Simulation summary

crystal  space group  functional  average linear thermal expansion coefficient at room temperature (HSE06, full QHA) [ppm/°C]
La2ThSi6CN10  Cmm2  fully quasi-harmonic phonons in HSE06 (with r2SCAN's k-mesh correction)  3.4